Simulation summary

| compound | symmetry | theory | result |
|---|---|---|---|
| K$_{3}$SbO$_{4}$ | P2/c | r2SCAN | unit cell volume (16 atoms) 259.2 Å³; volume per atom 16.20 Å³ |
| ThO$_{2}$ (thorium dioxide) | P4$_{2}$/mnm | PBEsol | unit cell volume 101.7 Å³; number of atoms in the cell 6 |